DFT-r2SCAN predicts that tetragonal MgCrRu2 [P4/mmm, No. 123] has an antiferromagnetic transition temperature of 209 K, a mean-field estimate of the ordering temperature of 294 K, a paramagnetic Curie temperature θ_p of 261 K, an energy width of the spin-wave spectrum of 196 meV and a maximum magnon velocity of 12 km s⁻¹. DFT-r2SCAN gives monoclinic La3Y [C2/m, No. 12] an average volume per atom of 36.4 A^3/atom. DFT-HSE06 gives rhombohedral Pt3SnO8 [R-3m, No. 166] a theoretical smallest valence-to-conduction band separation at the same k-point of 3.73 eV, a bandgap calculated with spin–orbit coupling (SOC) of 3.69 eV, a mass density of 8.24 g/cm3 and an E_hull (compound itself excluded from the hull) of 82 meV/atom. r2SCAN+rVV10 predicts that amorphous Al77La23 oxide (remark: a learned potential made the glass; this method failed its lab check; its conductivities tend to be low) has a thermal conductivity (Allen-Feldman, 600 K) of 1.22 W m-1 K-1.